## (100)-oriented Cl5 Pu1 Rb2 surface in Pnma, Cl-terminated, with Cl and 2 Rb beneath, from the bulk band edges
r2SCAN+rVV10 results
surface ionization energy: 4.58 eV

## Ti2S in Pnnm, at 600 K
r²SCAN results
median free path (heat carriers): 16 nm
median speed (heat carriers): 3.7 km/s
median lifetime (heat carriers): 4.3 ps